Calculated properties

compound, space group, theory, plasma frequency [eV], rms Fermi velocity [×10⁵ m/s], resistivity times mean free path [×10⁻¹⁶ Ω m²], lowest plasma frequency [eV], highest plasma frequency [eV], resistivity times mean free path along best axis [×10⁻¹⁶ Ω m²]
Zn2Ba3Sb2As2, C2/m, r²SCAN+rVV10, 1.11, 4.29, 179, 0.22, 1.44, 113
BiHf4SbAs2, P-6m2, r²SCAN, 2.40, 4.46, 42.7, 1.99, 2.58, 36.9
intermetallic Y6AuZn5, Cmmm, r²SCAN, 3.33, 3.47, 16.6, 3.13, 3.60, 14.4
Y3RuIn2, Cmmm, r²SCAN, 2.88, 4.24, 26.7, 2.68, 3.20, 21.3